r²SCAN predicts that Li2Mg3Cl8 in C2/m has a 3p orbital population per Cl atom (occupied states) of 5.8 and a band center ε_3p − E_VBM of occupied Cl states of -1.43 eV.
r²SCAN gives K4RhIr3Se8 in R-3m a 3p orbital population per K atom (occupied states) of 6.0, a band center ε_3p − E_VBM of occupied K states of -14.65 eV, a 4d orbital population per Rh atom (occupied states) of 8.0, a band center ε_4d − E_VBM of occupied Rh states of -2.30 eV, a 5d orbital population per Ir atom (occupied states) of 7.7 and a band center ε_5d − E_VBM of occupied Ir states of -2.36 eV.
r²SCAN+rVV10 gives BaPdH2Cl8 in P-1 a 3p orbital population per Cl atom (occupied states) of 5.4 and a band center ε_3p − E_VBM of occupied Cl states of -1.93 eV.
r²SCAN gives TmMo2O7F in P2/c a 2p orbital population per F atom (occupied states) of 5.5 and a band center ε_2p − E_VBM of occupied F states of -3.05 eV.
r²SCAN gives Rb2U2O7 in P21/c a 2p orbital population per O atom (occupied states) of 4.5 and a band center ε_2p − E_VBM of occupied O states of -2.35 eV.
r²SCAN predicts that CuMg9O10 in C2/m has a 3d orbital population per Cu atom (occupied states) of 9.3, a band center ε_3d − E_VBM of occupied Cu states of -2.70 eV, a 2p orbital population per O atom (occupied states) of 5.5 and a band center ε_2p − E_VBM of occupied O states of -3.56 eV.
r²SCAN predicts that Ba2Zn4In3Ge in P-4m2 has a 5p orbital population per Ba atom (occupied states) of 6.0, a mean energy of the filled barium 5p states measured from the Fermi level of -13.55 eV, a 3d orbital population per Zn atom (occupied states) of 10, a mean energy of the filled zinc 3d states measured from the Fermi level of -7.33 eV, a 5s orbital population per In atom (occupied states) of 1.6 and a mean energy of the filled indium 5s states measured from the Fermi level of -5.38 eV.
r²SCAN+rVV10 predicts that C9H8O4S in P-1 has a 2p orbital population per C atom (occupied states) of 2.6, a band center ε_2p − E_VBM of occupied C states of -5.45 eV, a 1s orbital population per H atom (occupied states) of 0.6, a band center ε_1s − E_VBM of occupied H states of -6.50 eV, a 2p orbital population per O atom (occupied states) of 4.6 and a band center ε_2p − E_VBM of occupied O states of -4.93 eV.